r2SCAN+rVV10 gives melt-quenched amorphous Si0.94Y0.06O0.826N0.763 (remark: a learned potential made the glass) a glass-limit thermal conductivity at 300 K from Cahill's formula of 1.4 W/mK, a Cahill minimum lattice thermal conductivity κ_min at high temperature of 1.8 W/mK, a longitudinal sound velocity of 8.08 km s⁻¹ and a shear wave speed of 4.60 km s⁻¹.
r2SCAN+rVV10 predicts that trigonal TlPbBiCl6 (No. 163) has an electron effective mass of 0.73 m_0.
r2SCAN+rVV10 gives a (111)-oriented cubic Pb4Ru4O13 surface (No. 216) a surface energy of 1.1 J m⁻².
r2SCAN predicts that ZnInAlS4 (I-4) has a high-frequency edge of the phonon DOS of 475 cm⁻¹, a frequency of the uppermost LO branch as q → 0 of 475 cm⁻¹, a centroid of the phonon DOS of 234 cm⁻¹, a Θ_D from the first moment of the phonon DOS of 449 K, a max. phononic bandgap width of 46 cm⁻¹ and a zero-point vibrational energy of 43.5 meV per atom.
r2SCAN gives a (110)-oriented cubic YbAg surface (No. 221) (top layer YbAg, then YbAg) a mean tensile surface stress (τ_11 + τ_22)/2 of 0.4 N/m.
r2SCAN predicts that ScHf2Al6 (P6/mmm) has a product of resistivity and electron mean free path along the least favourable axis of 34.4 ×10⁻¹⁶ Ω m².
HSE06+SOC gives electrons in triclinic ordered Sr0.5Ca0.5AlSiN3 (No. 1) a peak thermoelectric power factor per relaxation time at 300 K of 8.3 ×10¹⁰ W/(m K² s), a peak thermoelectric power factor per relaxation time at 600 K of 27 ×10¹⁰ W/(m K² s) and a peak thermoelectric power factor per relaxation time at 900 K of 48 ×10¹⁰ W/(m K² s).
WC predicts that In2GaAlN4 (P3m1) has a calculated lowest direct band-gap energy E_dir of 0.486 eV.
r2SCAN+U+rVV10 gives triclinic CuSb2F12 (No. 2) a distance to the convex hull of 0.0 meV per atom, a crystallographic density D_x of 4.67 g/cm³ and a formation enthalpy with spin-orbit coupling of -2.350 eV/atom.
r2SCAN gives orthorhombic MoGaGe (No. 43) an EFG V_zz (Mo) of -5.00 ×10²¹ V/m², a η_Q(Mo) of 0.69, a size of the Mo NMR quadrupolar coupling C_Q of 2.66 MHz, a highest nuclear quadrupole resonance frequency of molybdenum of 0.740 MHz, an EFG V_zz (Ga) of -7.31 ×10²¹ V/m² and a η_Q(Ga) of 0.22.
r2SCAN gives CuSc2SbO6 (R3) a distance to the convex hull of 103 meV per atom, a cohesive energy of 5.63 eV/atom, a crystallographic density D_x of 5.15 g/cm³ and a formation enthalpy with spin-orbit coupling of -2.472 eV/atom.
r2SCAN gives Mg dissolved in Ru a stacking-fault energy slope of -41.889 mJ/m² per at.%, a stacking fault energy (SFE) of the pure host of 702.062 mJ/m² and an excess volume per solute atom of 2.430 Å³.
PET-OMAD-S (machine-learned potential) gives tetragonal Ag2ZnAsS4 (No. 121) a lowest ω_opt(Γ) (< 0 if imaginary) of 47.80 cm⁻¹.
r2SCAN predicts that tetragonal WMnAl (No. 107) has an EFG V_zz (Al) of -0.68 ×10²¹ V/m², a η_Q(Al) of 0.04, a size of the Al NMR quadrupolar coupling C_Q of 2.41 MHz and a highest nuclear quadrupole resonance frequency of aluminum of 0.723 MHz.
r2SCAN+U gives orthorhombic In2VO5 (No. 33) a vibrational contribution to the free energy at 50 K of 64 meV per atom, a vibrational contribution to the free energy at 100 K of 63 meV per atom, a vibrational contribution to the free energy at 200 K of 54 meV per atom, a vibrational contribution to the free energy at 298 K of 37 meV per atom, a vibrational contribution to the free energy at 600 K of -50 meV per atom and a vibrational contribution to the free energy at 1000 K of -221 meV per atom.
LDA predicts that rhombohedral ordered Mg0.4Hg0.6S0.2Se0.8 (No. 160) has an E_form of -0.7 eV/atom.
r2SCAN+U predicts that orthorhombic GdMnO3 (No. 62) has a high-frequency edge of the phonon DOS of 654 cm⁻¹, a frequency of the uppermost LO branch as q → 0 of 654 cm⁻¹, a centroid of the phonon DOS of 326 cm⁻¹, a Θ_D from the first moment of the phonon DOS of 626 K, a max. phononic bandgap width of 0 cm⁻¹ and a zero-point vibrational energy of 60.6 meV per atom. Experimentally, GdMnO3 (Pnma) has a Debye temperature of 474 K (calorimetric, approximate, from low-temperature specific heat).
r2SCAN predicts that Li2WO4-I has a Pugh's ratio B/G of 2.48, a compressional wave velocity of 3.95 km s⁻¹, a shear sound velocity of 2.02 km s⁻¹, a Debye-averaged speed of sound of 2.26 km s⁻¹, a Debye characteristic temperature of 283 K and a κ_min of 0.78 W/mK. Experiment gives it a Debye temperature of 205 K (powder, X-ray diffraction).
r2SCAN predicts that Rb3Li2GaMo4O16 (I-42d) has an E_form of -2.2 eV/atom.
SevenNet-l3i5 (machine-learned potential) gives rhombohedral Ga5N3P2 (No. 160) (-1.5% biaxial strain in the (0001) plane) an atomic volume of 15 A^3/atom.
r2SCAN predicts that orthorhombic Y3CoZn2 (No. 62) has an E_form of -0.3 eV/atom.
r2SCAN+D3(BJ) gives a substitutional Cl impurity at the S site (site 1 of 3) in monoclinic PdNb2S6 (No. 12) (1 in 18) a DOS within ~0.4 eV of E_F of 0.174 states/eV per atom.
r2SCAN with HSE06 band edges predicts that a substitutional Mg impurity at the Cu site in tetragonal CuGa2AsS2 (No. 119) (in the growth that favours it most) has a defect formation energy of the +1 charge state for E_F at the valence band edge of -0.40 eV and a defect formation energy of the 0 charge state for E_F at the valence band edge of 0.75 eV.
r2SCAN+U gives rhombohedral Mg2MnTeO6 (No. 146) an atomic volume of 11 A^3/atom.
WC predicts that cubic Mn3Ge (No. 221) (+1.5% uniaxial strain along [001]) has an orbital magnetic moment μ_L of the most magnetic species of 0.022 μ_B, an E_strained − E_unstrained of 0.650 meV per atom and a σ (uniaxial, tension positive) of 1.351 GPa.
HSE06 gives colemanite (CaB3O4(OH)3·H2O) a calculated lowest direct bandgap of 7.67 eV and a calculated band gap with SOC of 7.61 eV.
r2SCAN predicts that CaAu2Al (P63/mmc) has a Fermi-level density of states g(E_F) in the presence of SOC of 0.36 per eV per atom.
r2SCAN+SOC predicts that rhombohedral KAlSbH (No. 160) (remark: doubtful: it includes the strain energy of another functional's geometry) has an E_form of -0.4 eV/atom.
r2SCAN gives orthorhombic Ag4S2F (No. 63) an unscreened free-electron (Drude) plasma energy of 2.84 eV, a minimum unscreened plasma energy over polarizations of 0.66 eV, an interband transition threshold of 0.59 eV, a solar energy absorption of an opaque layer of 65 %, a visible light transmittance of a 10 nm film of 80 % and a bandwidth of hyperbolic dispersion of 1.16 eV.
PBEsol gives tetragonal LuPtSi (No. 109) an E_form of -1.1 eV/atom.
r2SCAN+rVV10 with HSE06 band edges predicts that Cu3Sn (100)/SiO2 (101) (P4_12_12) (remark: this method failed a lab check: a barrier's change between two metals on one substrate) has an n-SBH of 3.15 eV and a p-SBH of 4.41 eV.
r2SCAN gives the neutral Cu vacancy (site 2 of 3) in monoclinic CaAg2Cu9 (No. 12) (36-atom cell) an average nearest-neighbor outward relaxation at the defect site of -0.005 Å and a max. displacement of host atoms of 0.192 Å.